Computed values

When Pt<sub>6</sub>PdTa<sub>2</sub> (space group C2/m) is calculated with DFT (r2SCAN), the wavelength at the reflectance minimum is 480 nm and the R<sub>min</sub> at the reflectivity dip is 54 %.
When PaOBr (space group C2/m) is calculated with r²SCAN+rVV10, the EFG tensor eigenvalue V<sub>zz</sub> for O is 1.70 ×10²¹ V/m², the η of the EFG at O is 0.05, the absolute value of eQV_zz/h at the oxygen nucleus is 1.05 MHz, the max. NQR freq. (O) is 0.315 MHz, the EFG tensor eigenvalue V<sub>zz</sub> for Br is 3.39 ×10²¹ V/m² and the η of the EFG at Br is 0.09.
When AlCuIrSc (space group F-43m) is calculated with DFT (r2SCAN), the density of states at the Fermi level is 0.53 per eV per atom.
We ran RPA@r²SCAN on AlH<sub>3</sub> (space group Immm) and found that its ΔE<sub>f</sub> is -0.05 eV/atom. Experiment gives AlH3 (α, R-3c) a formation enthalpy of -11.42 kJ/mol (298 K).
We ran DFT (r2SCAN) on Na$_{2}$ScAsS$_{4}$ (space group P2/m, No. 10) (lattice fixed to that of Na$_{2}$ScSbS$_{4}$) and found that its lowest Γ-point phonon frequency excluding acoustic modes (imaginary reported as negative) is -127.4 1/cm, its average high-frequency dielectric constant is 7.445 and its directionally averaged long-wavelength refractive index is 2.729.
When Fm-3m Li2Se(110) on P3121 GeO2(10-11) is calculated with r²SCAN+rVV10, the shortest film–substrate distance is 1.76 angstrom.
When holes in CsSnPS4 (space group Pnma) is calculated with r²SCAN + spin-orbit coupling, the thermopower at 300 K for a doping level of 1e+18 cm⁻³ is 626 μV K⁻¹, the thermopower at 300 K for a doping level of 1e+19 cm⁻³ is 428 μV K⁻¹, the thermopower at 300 K for a doping level of 1e+20 cm⁻³ is 229 μV K⁻¹ and the thermopower at 300 K for a doping level of 1e+21 cm⁻³ is 38 μV K⁻¹.
We ran r²SCAN+rVV10 on Hg<sub>3</sub>O<sub>5</sub>Te (space group P6<sub>3</sub>mc) and found that its ΔE<sub>f</sub> is -0.56 eV/atom.
We ran r²SCAN + spin-orbit coupling on AgAlTeSe (space group Cc) and found that its intrinsic σ/τ along the most conductive axis at 900 K is 0.00021 ×10¹⁸ per Ω m s, its intrinsic conductivity per relaxation time σ/τ at 900 K along the second most conductive axis is 0.00020 ×10¹⁸ per Ω m s and its undoped electrical conductivity normalised by relaxation time τ (third principal axis, 900 K) is 0.00020 ×10¹⁸ per Ω m s.
When V<sub>2</sub>ScAgO<sub>7</sub> (space group C2) is calculated with GW (G₀W₀@r²SCAN), the theoretical E<sub>g</sub> is 3.67 eV.
When PtAg2Cu3 (space group P2/m) is calculated with DFT (PBEsol), the lowest Γ-point phonon frequency excluding acoustic modes (imaginary reported as negative) is 56.62 1/cm.
When the (10-10) surface of Rh<sub>3</sub>Ru (space group P6<sub>3</sub>/mmc) (t<sub>film</sub> = 9.3 Å) is calculated with DFT (r2SCAN), the mean nearest-neighbor separation is 2.620 angstrom, the distance between the top and bottom atomic planes of the slab is 7.531 angstrom and the minimum nearest-neighbour distance is 2.594 angstrom.
We ran r²SCAN + spin-orbit coupling on positive charge carriers (holes) in IrYGe<sub>2</sub> (space group Immm) (remark: The undoped crystal's own electrons and holes change the coefficient by 10 μV/K or more up to 10²¹ per cm³ at 300 K, up to 10²¹ at 600 K and up to 10²¹ at 900 K, and the second set's often at heavier doping and lower temperature too. Those values, of which some even have their sign reversed, hang on the overlap, and on giving electrons and holes the same relaxation time. HSE06 gives these bands no gap) and found that its thermopower at 900 K for a doping level of 1e+18 cm⁻³ is -11 μV K⁻¹, its thermopower at 900 K for a doping level of 1e+19 cm⁻³ is -11 μV K⁻¹, its thermopower at 900 K for a doping level of 1e+20 cm⁻³ is -11 μV K⁻¹ and its thermopower at 900 K for a doping level of 1e+21 cm⁻³ is -11 μV K⁻¹.
We ran DFT (LDA) on He at an interstitial site (He<sub>i</sub>) in AlTa<sub>3</sub>C<sub>2</sub> (space group P6<sub>3</sub>/mmc) and found that its E<sub>bind</sub> (single He interstitial) is -3.30 eV, its volume change on inserting one He atom is 5.2 Å3 and its change in total magnetic moment of the cell on adding one He atom is 0.00 Bohr magnetons.
When Rb2PdBr3Cl (space group Amm2) is calculated with hybrid DFT (HSE06), the theoretical direct band gap is 2.70 eV and the theoretical electronic band gap E<sub>g</sub> with SOC included is 2.62 eV.
When GaN<sub>2</sub>H<sub>6</sub>Cl<sub>3</sub> (space group C2/m) is calculated with r²SCAN+rVV10, the volume per atom is 12.3 A^3/atom.